Calculated properties

We ran PET-OMAD-S (machine-learned potential) on alpha-tungsten monoboride (WB) (No. 141) and found that its lowest zone-centre optic mode frequency (negative when imaginary) is 118.4 1/cm, its mean coefficient of linear thermal expansion at room temperature is 7.317 ppm/K, its Grüneisen coefficient at a temperature of 300 K is 2.239, its isobaric heat capacity at room temperature is 38.54 J/(mol K) and its entropy (298.15 K) is 43.08 J/(mol K). Experiment gives WB (I41/amd) a linear thermal expansion coefficient of 6.9 10⁻⁶/K (ceramic), a heat capacity of 33.52 J/(mol K) (298.16 K) and a standard entropy of 33.1 J/(mol K) (tetragonal, 298 K). When Ba2Mg4Sb3As (No. 8) is calculated with DFT (PBEsol), the mean coefficient of linear thermal expansion at room temperature is 13.12 ppm/K, the Grüneisen coefficient at a temperature of 300 K is 1.249, the isobaric heat capacity at room temperature is 241.4 J/(mol K) and the entropy (298.15 K) is 381.4 J/(mol K). We ran r²SCAN, quasi-harmonic to first order, at constant pressure, with the electrons' part, if any on LaTaO4 (C2/c) and found that its heat capacity at constant pressure at room temperature (r2SCAN) is 118.2 J/(mol K). When MgCu2-type lanthanum dialuminide is calculated with r²SCAN with the coupling to phonons, the Sommerfeld constant γ from r2SCAN is 6.97 mJ/(mol K²). Experimentally, it has a Sommerfeld coefficient of 11.01 mJ/(mol K²) (cubic Laves, specific heat).